DFT results

Crystal, Space group, Case, Theory, Remark, Result
GaGeO3, P-31m, "F on O's site, in the growth that favours it most", r2SCAN with HSE06 band edges, -, formation energy in the +1 charge state with the Fermi level at the valence band maximum -1.51 eV; formation energy in the -1 charge state with the Fermi level at the valence band maximum 5.09 eV
ε-Bi2O3, Pccn, "Sn on Bi's site, in the growth that favours it most", r2SCAN with HSE06 band edges, -, formation energy in the 0 charge state with the Fermi level at the valence band maximum 1.92 eV; formation energy in the -1 charge state with the Fermi level at the valence band maximum 3.53 eV
Y₆SeO₁₂, No. 148, "substitutional Cl impurity at the O site, 18f position, fractional coordinates 0.04, 0.18, 0.89, with the compound's decomposition products as reservoirs", r2SCAN with HSE06 band edges, -, formation energy in the +1 charge state with the Fermi level at the valence band maximum 0.64 eV; formation energy in the 0 charge state with the Fermi level at the valence band maximum 3.07 eV; formation energy in the -1 charge state with the Fermi level at the valence band maximum 5.03 eV
Sr₃SnAs₄, No. 62, "substitutional N impurity at the As site, 4c site (0.18, 0.25, 0.79), most favorable growth conditions for this defect", r2SCAN+rVV10 with HSE06 band edges, -, formation energy in the 0 charge state with the Fermi level at the valence band maximum 1.57 eV
3R β-CuSCN, -, "Cu monovacancy, equilibrated with the crystal's decomposition phases", r2SCAN with HSE06 band edges, further charges may be stable, formation energy in the -1 charge state with the Fermi level at the valence band maximum 0.79 eV
ordered CaSe₀.₂S₀.₈, No. 12, "substitutional La impurity at the Ca site, 2a site at x = 0, y = 0, z = 0, growth conditions giving the lowest defect formation energy", r2SCAN with HSE06 band edges, -, formation energy in the +1 charge state with the Fermi level at the valence band maximum -2.37 eV; formation energy in the 0 charge state with the Fermi level at the valence band maximum 0.82 eV
Ba3SiO5, I4/mcm, "As on Si's site, in the growth that favours it most", r2SCAN with HSE06 band edges, further charges may be stable, formation energy in the +1 charge state with the Fermi level at the valence band maximum -1.92 eV; formation energy in the 0 charge state with the Fermi level at the valence band maximum 1.47 eV; formation energy in the -1 charge state with the Fermi level at the valence band maximum 4.11 eV
CaIn₂O₄, No. 227, "substitutional F impurity at the O site, Δμ at the growth limit of lowest defect ΔHf", r2SCAN with HSE06 band edges, -, formation energy in the +1 charge state with the Fermi level at the valence band maximum -2.08 eV; formation energy in the 0 charge state with the Fermi level at the valence band maximum 1.43 eV
Cs3AsS4, Pnma, "interstitial Cs, in the growth that favours it most", r2SCAN+rVV10 with HSE06 band edges, further charges may be stable, formation energy in the +1 charge state with the Fermi level at the valence band maximum -1.00 eV
ferroelectric orthorhombic ZrO₂, -, "interstitial Ti, Δμ at the growth limit of lowest defect ΔHf", r2SCAN with HSE06 band edges, further charges may be stable, formation energy in the +4 charge state with the Fermi level at the valence band maximum -10.39 eV; formation energy in the +3 charge state with the Fermi level at the valence band maximum -7.60 eV; formation energy in the +2 charge state with the Fermi level at the valence band maximum -4.34 eV; formation energy in the 0 charge state with the Fermi level at the valence band maximum 3.74 eV
Sr₂GaGeN, No. 11, "substitutional La impurity at the Sr site, crystallographic site 2e at (0.2, 0.25, 0.97), synthesis conditions most favoring the defect", r2SCAN with HSE06 band edges, -, formation energy in the +1 charge state with the Fermi level at the valence band maximum -0.23 eV; formation energy in the 0 charge state with the Fermi level at the valence band maximum 0.24 eV
BiIn₂Se₄, No. 126, "substitutional Cl impurity at the Se site, Δμ at the growth limit of lowest defect ΔHf", r2SCAN+rVV10 with HSE06 band edges, further charges may be stable, formation energy in the +1 charge state with the Fermi level at the valence band maximum -0.51 eV; formation energy in the -1 charge state with the Fermi level at the valence band maximum 2.90 eV
CdSbS₂Cl, No. 62, "Sb monovacancy, Δμ at the growth limit of lowest defect ΔHf", r2SCAN with HSE06 band edges, further charges may be stable, formation energy in the +3 charge state with the Fermi level at the valence band maximum -0.15 eV; formation energy in the +2 charge state with the Fermi level at the valence band maximum 0.22 eV; formation energy in the +1 charge state with the Fermi level at the valence band maximum 0.54 eV; formation energy in the 0 charge state with the Fermi level at the valence band maximum 2.21 eV; formation energy in the -1 charge state with the Fermi level at the valence band maximum 2.69 eV; formation energy in the -3 charge state with the Fermi level at the valence band maximum 4.85 eV
Bi₅O₇(NO₃), No. 14, "native O interstitial, equilibrated with the crystal's decomposition phases", r2SCAN with HSE06 band edges, further charges may be stable, formation energy in the 0 charge state with the Fermi level at the valence band maximum 1.01 eV; formation energy in the -2 charge state with the Fermi level at the valence band maximum 4.35 eV
Cu₂BeSnSe₄, No. 82, "substitutional Al impurity at the Be site, Δμ at the growth limit of lowest defect ΔHf", r2SCAN with HSE06 band edges, -, formation energy in the +1 charge state with the Fermi level at the valence band maximum -0.31 eV; formation energy in the 0 charge state with the Fermi level at the valence band maximum 0.88 eV
Sr₃WN₄, No. 31, "substitutional Nb impurity at the W site, Δμ at the growth limit of lowest defect ΔHf", r2SCAN with HSE06 band edges, -, formation energy in the +1 charge state with the Fermi level at the valence band maximum 2.17 eV; formation energy in the -1 charge state with the Fermi level at the valence band maximum 2.48 eV
C3H3InO6, P63, "Zn on In's site, in equilibrium with the phases into which the crystal would decompose", r2SCAN+rVV10 with HSE06 band edges, further charges may be stable, formation energy in the 0 charge state with the Fermi level at the valence band maximum 2.31 eV; formation energy in the -1 charge state with the Fermi level at the valence band maximum 4.55 eV
YSc₃Se₆, No. 11, "Sc antisite on the Y site, Δμ at the growth limit of lowest defect ΔHf", r2SCAN with HSE06 band edges, -, formation energy in the 0 charge state with the Fermi level at the valence band maximum 0.56 eV
ordered BaZr₀.₅Ti₀.₅O₃, No. 225, "Ti monovacancy, Δμ at the growth limit of lowest defect ΔHf", r2SCAN with HSE06 band edges, further charges may be stable, formation energy in the +1 charge state with the Fermi level at the valence band maximum 5.46 eV; formation energy in the 0 charge state with the Fermi level at the valence band maximum 6.61 eV; formation energy in the -1 charge state with the Fermi level at the valence band maximum 8.25 eV; formation energy in the -4 charge state with the Fermi level at the valence band maximum 11.58 eV
AgInS₂, No. 166, "S monovacancy, Δμ at the growth limit of lowest defect ΔHf", r2SCAN with HSE06 band edges, further charges may be stable, formation energy in the +2 charge state with the Fermi level at the valence band maximum -0.09 eV; formation energy in the +1 charge state with the Fermi level at the valence band maximum 0.78 eV; formation energy in the 0 charge state with the Fermi level at the valence band maximum 1.65 eV
ferroelectric LiTaO₃, No. 161, "native Li interstitial, Δμ at the growth limit of lowest defect ΔHf", r2SCAN with HSE06 band edges, further charges may be stable, formation energy in the +1 charge state with the Fermi level at the valence band maximum -3.59 eV
KAsF₆, No. 166, "substitutional Sr impurity at the K site, Δμ at the growth limit of lowest defect ΔHf", r2SCAN with HSE06 band edges, -, formation energy in the +1 charge state with the Fermi level at the valence band maximum -4.48 eV; formation energy in the -1 charge state with the Fermi level at the valence band maximum 7.72 eV
C₁₁H₁₆Cl₃N₅Pd, No. 2, "substitutional O impurity at the Cl site, 2i site at (0.05, 0.89, 0.79), in equilibrium with the host's decomposition products", r2SCAN+rVV10 with HSE06 band edges, -, formation energy in the -1 charge state with the Fermi level at the valence band maximum 2.44 eV
SrCaSi, No. 62, "substitutional B impurity at the Si site, Δμ at the growth limit of lowest defect ΔHf", r2SCAN with HSE06 band edges, further charges may be stable, formation energy in the +3 charge state with the Fermi level at the valence band maximum 1.71 eV; formation energy in the +1 charge state with the Fermi level at the valence band maximum 1.86 eV; formation energy in the 0 charge state with the Fermi level at the valence band maximum 2.06 eV; formation energy in the -1 charge state with the Fermi level at the valence band maximum 2.72 eV